* amorphous W50Ir40Au10: r²SCAN (remark: a learned potential made the glass; some cells are partly ordered; this method failed its lab check) total thermal conductivity at 300 K 5.11 W/(m K), electronic thermal conductivity at 300 K 4.53 W/(m K), vibrational thermal conductivity at 300 K 0.58 W/(m K)
* Ta$_{0.49}$Ti$_{0.34}$B$_{0.17}$ metallic glass: r²SCAN (remark: a learned potential made the glass; this method failed its lab check) total thermal conductivity at 300 K 4.75 W/(m K), electronic thermal conductivity at 300 K 4.31 W/(m K), vibrational thermal conductivity at 300 K 0.44 W/(m K)
* Ni$_{0.34}$Zr$_{0.25}$Ti$_{0.24}$P$_{0.17}$ metallic glass: r²SCAN (remark: a learned potential made the glass; this method failed its lab check) total thermal conductivity at 300 K 4.10 W/(m K), electronic thermal conductivity at 300 K 3.48 W/(m K), vibrational thermal conductivity at 300 K 0.62 W/(m K)